Within LAK, Mo$_2$Al$_3$ (space group P4/m) is found to have a unit-cell volume of 154.6 Å³, a number of formula units Z of 2 and a volume per atom of 15.46 Å³. C$_8$H$_{10}$Br$_3$Cu$_2$NO$_2$ (space group P$\bar{1}$) was studied in r2SCAN+rVV10, where its volume of the conventional unit cell (Z = 2) equals 623.5 Å³. ScAlO$_3$ (space group C2/m) was studied in PET-OMAD-S (machine-learned potential), where its unit cell volume equals 206.7 Å³ and its number of atoms in the cell equals 20. FeSbSe (space group P21/c) was studied in MACE-MPA-0 (machine-learned potential), where its volume of the conventional unit cell equals 216.1 Å³, its number of formula units Z equals 4 and its volume per atom equals 18.01 Å³. Within r²SCAN, Gd$_3$Nb$_4$O$_3$ (space group Cm) is found to have a unit-cell volume (Z = 16) of 2878 Å³. YScZr (space group I4mm) was studied in GGA-PBEsol, where its unit cell volume (Z = 2) equals 151.2 Å³. K3RbPd2O4 (space group Cm) was studied in GGA-PBEsol, where its volume of the conventional unit cell (20 atoms) equals 326.3 Å³. Within r²SCAN, PtSe$_2$ (space group P$\bar{3}$m1) is found to have a volume of the conventional unit cell of 69.78 Å³ and a number of formula units Z of 1. Within r2SCAN+rVV10, AgSb$_2$Te$_4$ (space group R$\bar{3}$m) is found to have a unit cell volume (hexagonal axes) of 627.5 Å³ and a number of atoms in the cell of 21. Within GGA-PBE, In2PAs (space group I-42d) is found to have a unit cell volume of 447.1 Å³, a number of formula units Z of 4 and a volume per atom of 27.94 Å³. Lu$_4$Au$_3$Li (space group P4/mmm) was studied in HSE12s, where its volume of the conventional unit cell equals 181.2 Å³, its number of formula units Z equals 1 and its volume per atom equals 22.65 Å³. CsCl-type MgO was studied in r²SCAN, where its cell volume V equals 18.12 Å³, its number of atoms in the cell equals 2 and its volume per atom equals 9.060 Å³.